DFT results

## F2FeO2Sb (C2/c)
r2SCAN+U results
hole eff. mass (24° from c): 0.87 m₀
effective hole mass along a direction tilted 24° from the normal to the b–c plane: 2.2 m₀
hole mass along the b-axis: 21 m₀

## F7PSn (P1)
r2SCAN+rVV10 results
hole effective mass m_h* at 18° to the [111] axis: 3.9 m₀
hole effective mass m_h* at 16° to the [1−1−1] axis: 5.0 m₀